Simulation summary

rhombohedral Co7Mo3W2Nb (space group R3m) (under biaxial strain of -2.4% in the (0001) plane) was studied in r2SCAN, where its lattice strain Δd/d0 of the (0001) planes equals 2.025 %.
Within r2SCAN, rhombohedral Au3Sr2Ge (space group R-3m) (under biaxial strain of +0.75% in the (0001) plane) is found to have a lattice strain Δd/d0 of the (0001) planes of -0.670 %.
trigonal WTaS2Te2 (space group P3m1) (under biaxial strain of -2.4% in the (0001) plane) was studied in r²SCAN+D3(BJ), where its lattice strain Δd/d0 of the (0001) planes equals 1.027 %.
Within PBEsol, ScInN2 (space group R-3m) (+1.5% biaxial strain in the (0001) plane) is found to have a lattice strain Δd/d0 of the (0001) planes of -0.796 %.
Within r²SCAN+D3(BJ), Sb2Si3S9 (space group P63/m) (-2% biaxial strain in the (0001) plane) is found to have a lattice strain Δd/d0 of the (0001) planes of 1.883 %.
rhombohedral ZnCo4Si3 (space group R3) (under biaxial strain of -1.6% in the (0001) plane) was studied in r2SCAN, where its lattice strain Δd/d0 of the (0001) planes equals 1.171 %.